r2SCAN predicts that monoclinic Ca3 Mn4 Nd1 O12 in Pm has a conventional cell volume (20 atoms) of 213.2 Å³.